ZrRhIn in Pnma by r2SCAN -> absorptive part of the interband relative permittivity at 0.5 eV 55, absorptive part of the interband relative permittivity at 0.75 eV 45, absorptive part of the interband relative permittivity at 1 eV 39, absorptive part of the interband relative permittivity at 1.25 eV 27, absorptive part of the interband relative permittivity at 1.5 eV 28, absorptive part of the interband relative permittivity at 2 eV 22
SbSe2 in P-3m1 by r2SCAN+rVV10 -> absorptive part of the interband relative permittivity at 0.5 eV 0.00, absorptive part of the interband relative permittivity at 0.75 eV 0.00, absorptive part of the interband relative permittivity at 1 eV 0.48, absorptive part of the interband relative permittivity at 1.25 eV 3.9, absorptive part of the interband relative permittivity at 1.5 eV 11, absorptive part of the interband relative permittivity at 2 eV 4.5
ZrPdGe in Pnma by r2SCAN -> absorptive part of the interband relative permittivity at 0.5 eV 28, absorptive part of the interband relative permittivity at 0.75 eV 26, absorptive part of the interband relative permittivity at 1 eV 35, absorptive part of the interband relative permittivity at 1.25 eV 35, absorptive part of the interband relative permittivity at 1.5 eV 30, absorptive part of the interband relative permittivity at 2 eV 22
V5P2N in Pbam by r2SCAN -> absorptive part of the interband relative permittivity at 3 eV 16, absorptive part of the interband relative permittivity at 5 eV 10
LaYPd2Ga2 in P-3m1 by r2SCAN -> absorptive part of the interband relative permittivity at 0.5 eV 70, absorptive part of the interband relative permittivity at 0.75 eV 42, absorptive part of the interband relative permittivity at 1 eV 34, absorptive part of the interband relative permittivity at 1.25 eV 25, absorptive part of the interband relative permittivity at 1.5 eV 15, absorptive part of the interband relative permittivity at 2 eV 9.2
MnCo2Zn in Imm2 by r2SCAN -> absorptive part of the interband relative permittivity at 3 eV 16, absorptive part of the interband relative permittivity at 5 eV 6.6
Sr2Mg2Ag15 in R-3m by r2SCAN -> absorptive part of the interband relative permittivity at 3 eV 1.4, absorptive part of the interband relative permittivity at 5 eV 3.8
Hf2TaBi in P4/mmm by r2SCAN -> absorptive part of the interband relative permittivity at 0.5 eV 18, absorptive part of the interband relative permittivity at 0.75 eV 25, absorptive part of the interband relative permittivity at 1 eV 29, absorptive part of the interband relative permittivity at 1.25 eV 31, absorptive part of the interband relative permittivity at 1.5 eV 29, absorptive part of the interband relative permittivity at 2 eV 21